Within B1WC, SrCaNi4F12 (C2/m) (remark: another spin order may be lower) is found to have a magnetic moment of 8.00 μB/formula unit.

Within PBEsol, CoMnVS4 (Cm) (remark: another spin order may be lower) is found to have a total magnetic moment per formula unit of 1.10 μB.

Within r²SCAN+rVV10, GeNbSbO5 (P21/c) is found to have a total magnetic moment of 0.00 μB/formula unit.

Within r²SCAN+rVV10, Cu2HfO4 (I41/a) is found to have a total magnetic moment of 0.00 μB per formula unit.